{"compound": "K3Ba3IrO8", "space_group": "R-3m", "method": "r²SCAN", "formation energy relative to the convex hull [meV atom⁻¹]": 72, "atomisation energy per atom [eV per atom]": 4.42, "DOS at EF [per eV per atom]": 0.64, "band value of the electronic specific heat coefficient [mJ/(mol K²)]": 22.6, "ρ [g/cc]": 4.69, "SOC-corrected formation energy [eV per atom]": -1.865}
{"compound": "La2Ni3GaSn4", "space_group": "P-4m2", "method": "r²SCAN", "formation energy relative to the convex hull [meV atom⁻¹]": 73, "atomisation energy per atom [eV per atom]": 4.34, "DOS at EF [per eV per atom]": 0.42, "band value of the electronic specific heat coefficient [mJ/(mol K²)]": 9.9, "ρ [g/cc]": 7.89, "SOC-corrected formation energy [eV per atom]": -0.565}
{"compound": "BaTe3", "space_group": "Pmma", "method": "r2SCAN+rVV10", "formation energy relative to the convex hull [meV atom⁻¹]": 69, "atomisation energy per atom [eV per atom]": 3.45, "DOS at EF [per eV per atom]": 0.13, "band value of the electronic specific heat coefficient [mJ/(mol K²)]": 1.24, "ρ [g/cc]": 5.89, "SOC-corrected formation energy [eV per atom]": -1.013}
{"compound": "Nb2VSe4", "space_group": "No. 12", "method": "r²SCAN", "formation energy relative to the convex hull [meV atom⁻¹]": 16, "atomisation energy per atom [eV per atom]": 5.00, "DOS at EF [per eV per atom]": 0.31, "band value of the electronic specific heat coefficient [mJ/(mol K²)]": 5.11, "ρ [g/cc]": 6.59}
{"compound": "NdCrAsO", "space_group": "No. 129", "method": "r²SCAN", "formation energy relative to the convex hull [meV atom⁻¹]": 16, "DOS at EF [per eV per atom]": 0.45, "band value of the electronic specific heat coefficient [mJ/(mol K²)]": 4.28, "ρ [g/cc]": 6.57, "net magnetic moment excluding 4f moments [μB per formula unit]": 0.00}
{"compound": "La3Mg4Sn4", "space_group": "Immm", "method": "r²SCAN", "formation energy relative to the convex hull [meV atom⁻¹]": 37, "atomisation energy per atom [eV per atom]": 3.51, "DOS at EF [per eV per atom]": 0.40, "band value of the electronic specific heat coefficient [mJ/(mol K²)]": 10.4, "ρ [g/cc]": 5.38, "SOC-corrected formation energy [eV per atom]": -0.635}
{"compound": "CuAuTe2Se2", "space_group": "No. 13", "method": "r²SCAN", "formation energy relative to the convex hull [meV atom⁻¹]": 51, "atomisation energy per atom [eV per atom]": 2.91, "DOS at EF [per eV per atom]": 0.03, "band value of the electronic specific heat coefficient [mJ/(mol K²)]": 0.48, "ρ [g/cc]": 7.50, "SOC-corrected formation energy [eV per atom]": -0.088}
{"compound": "Ti2AlSi2", "space_group": "No. 127", "method": "r²SCAN", "formation energy relative to the convex hull [meV atom⁻¹]": 71, "atomisation energy per atom [eV per atom]": 5.04, "DOS at EF [per eV per atom]": 0.51, "band value of the electronic specific heat coefficient [mJ/(mol K²)]": 6.00, "ρ [g/cc]": 4.01}
{"compound": "Y2Pd5Cu5", "space_group": "No. 47", "method": "r²SCAN", "formation energy relative to the convex hull [meV atom⁻¹]": 38, "atomisation energy per atom [eV per atom]": 4.52, "DOS at EF [per eV per atom]": 0.27, "band value of the electronic specific heat coefficient [mJ/(mol K²)]": 7.6, "ρ [g/cc]": 8.86}
{"compound": "Co3Ni", "space_group": "No. 44", "method": "r²SCAN", "formation energy relative to the convex hull [meV atom⁻¹]": 28, "atomisation energy per atom [eV per atom]": 4.70, "DOS at EF [per eV per atom]": 0.81, "band value of the electronic specific heat coefficient [mJ/(mol K²)]": 7.64, "ρ [g/cc]": 9.20}
{"compound": "Ca2IrAuC", "space_group": "No. 123", "method": "r²SCAN", "formation energy relative to the convex hull [meV atom⁻¹]": 47, "atomisation energy per atom [eV per atom]": 4.99, "DOS at EF [per eV per atom]": 0.29, "band value of the electronic specific heat coefficient [mJ/(mol K²)]": 3.40, "ρ [g/cc]": 8.00, "SOC-corrected formation energy [eV per atom]": -0.516}
{"compound": "CeHoEr2N4", "space_group": "No. 10", "method": "r²SCAN", "formation energy relative to the convex hull [meV atom⁻¹]": 26, "DOS at EF [per eV per atom]": 0.42, "band value of the electronic specific heat coefficient [mJ/(mol K²)]": 7.92, "ρ [g/cc]": 9.88, "net magnetic moment excluding the Ho and Er 4f moments [μB per formula unit]": 0.57}
{"compound": "Ni3Cu4Ge2", "space_group": "No. 189", "method": "r²SCAN", "formation energy relative to the convex hull [meV atom⁻¹]": 102, "atomisation energy per atom [eV per atom]": 4.19, "DOS at EF [per eV per atom]": 0.36, "band value of the electronic specific heat coefficient [mJ/(mol K²)]": 7.56, "ρ [g/cc]": 9.04}
{"compound": "Sc5Ge2Se2", "space_group": "No. 64", "method": "r²SCAN", "formation energy relative to the convex hull [meV atom⁻¹]": 75, "atomisation energy per atom [eV per atom]": 4.94, "DOS at EF [per eV per atom]": 0.59, "band value of the electronic specific heat coefficient [mJ/(mol K²)]": 12.42, "ρ [g/cc]": 4.93}
{"compound": "V6WCo", "space_group": "No. 200", "method": "r²SCAN", "formation energy relative to the convex hull [meV atom⁻¹]": 85, "atomisation energy per atom [eV per atom]": 5.11, "DOS at EF [per eV per atom]": 1.11, "band value of the electronic specific heat coefficient [mJ/(mol K²)]": 20.96, "ρ [g/cc]": 8.58, "SOC-corrected formation energy [eV per atom]": -0.019}
{"compound": "Hf4FeZn3", "space_group": "No. 123", "method": "r²SCAN", "formation energy relative to the convex hull [meV atom⁻¹]": 17, "atomisation energy per atom [eV per atom]": 4.54, "DOS at EF [per eV per atom]": 0.45, "band value of the electronic specific heat coefficient [mJ/(mol K²)]": 8.40, "ρ [g/cc]": 11.63, "SOC-corrected formation energy [eV per atom]": -0.226}
{"compound": "Y4SbAs2P", "space_group": "No. 10", "method": "r2SCAN+rVV10", "formation energy relative to the convex hull [meV atom⁻¹]": 42, "atomisation energy per atom [eV per atom]": 5.43, "DOS at EF [per eV per atom]": 0.09, "band value of the electronic specific heat coefficient [mJ/(mol K²)]": 1.60, "ρ [g/cc]": 5.41, "SOC-corrected formation energy [eV per atom]": -1.697}
{"compound": "CaPd3P", "space_group": "No. 41", "method": "r²SCAN", "formation energy relative to the convex hull [meV atom⁻¹]": 0.0, "atomisation energy per atom [eV per atom]": 4.41, "DOS at EF [per eV per atom]": 0.29, "band value of the electronic specific heat coefficient [mJ/(mol K²)]": 3.40, "ρ [g/cc]": 7.27}
{"compound": "MgMn4Sn6", "space_group": "I-42m", "method": "r²SCAN", "formation energy relative to the convex hull [meV atom⁻¹]": 146, "atomisation energy per atom [eV per atom]": 3.04, "DOS at EF [per eV per atom]": 0.43, "band value of the electronic specific heat coefficient [mJ/(mol K²)]": 11.2, "ρ [g/cc]": 6.76, "SOC-corrected formation energy [eV per atom]": 0.074}
{"compound": "TaCoIr", "space_group": "C2/m", "method": "r²SCAN", "formation energy relative to the convex hull [meV atom⁻¹]": 0.0, "atomisation energy per atom [eV per atom]": 7.05, "DOS at EF [per eV per atom]": 0.45, "band value of the electronic specific heat coefficient [mJ/(mol K²)]": 3.21, "ρ [g/cc]": 16.39, "SOC-corrected formation energy [eV per atom]": -0.459}
{"compound": "CrPa8S17", "space_group": "No. 12", "method": "r²SCAN", "formation energy relative to the convex hull [meV atom⁻¹]": 0.0, "atomisation energy per atom [eV per atom]": 5.89, "DOS at EF [per eV per atom]": 0.47, "band value of the electronic specific heat coefficient [mJ/(mol K²)]": 28.6, "ρ [g/cc]": 7.01, "SOC-corrected formation energy [eV per atom]": -1.866}
{"compound": "Mg2FeRh4Ge", "space_group": "P4/mmm", "method": "r²SCAN", "formation energy relative to the convex hull [meV atom⁻¹]": 13, "atomisation energy per atom [eV per atom]": 4.76, "DOS at EF [per eV per atom]": 0.20, "band value of the electronic specific heat coefficient [mJ/(mol K²)]": 3.84, "ρ [g/cc]": 8.83}
{"compound": "Fe2As3Te", "space_group": "No. 6", "method": "r²SCAN", "formation energy relative to the convex hull [meV atom⁻¹]": 51, "atomisation energy per atom [eV per atom]": 3.44, "DOS at EF [per eV per atom]": 0.23, "band value of the electronic specific heat coefficient [mJ/(mol K²)]": 3.24, "ρ [g/cc]": 7.58, "SOC-corrected formation energy [eV per atom]": -0.073}
{"compound": "Sr2AuZn4Ge3", "space_group": "No. 115", "method": "r²SCAN", "formation energy relative to the convex hull [meV atom⁻¹]": 24, "atomisation energy per atom [eV per atom]": 2.91, "DOS at EF [per eV per atom]": 0.27, "band value of the electronic specific heat coefficient [mJ/(mol K²)]": 6.4, "ρ [g/cc]": 7.00, "SOC-corrected formation energy [eV per atom]": -0.454}